crystal & space group & method & remark & result \\
\hline
bismuth selenide chloride & Pnma & r²SCAN+rVV10 & - & conventional cell volume 368.3 Å³; number of formula units Z 4; volume per atom 30.69 Å³ \\
WMo$_7$N$_8$ & P2/m & MACE-MPA-0 (machine-learned potential) & - & cell volume V 158.9 Å³; number of atoms in the cell 16 \\
AuAl & P2$_1$2$_1$2$_1$ & DFT (r2SCAN) & - & volume of the conventional unit cell (Z = 4) 138.2 Å³; volume per atom 17.28 Å³ \\
Mn$_7$SiO$_{12}$ & I4$_1$/acd & PBE+D3 & D3 may have made this false & unit-cell volume (160 atoms) 1678 Å³ \\
Ni$_3$Pd & Fmmm & EAM (force field) & - & cell volume V (Z = 4) 192.3 Å³ \\
Hf$_2$RuGe$_2$ & P4/mbm & DFT-PBEsol & - & unit cell volume 167.3 Å³; number of formula units Z 2 \\
KCrSe$_2$ & R$\bar{3}$m & DFT (r2SCAN) & - & unit cell volume (hexagonal axes, Z = 3) 282.4 Å³ \\
CrRh$_6$Sn & P4/mmm & MS1 & - & unit cell volume 112.7 Å³; number of formula units Z 1 \\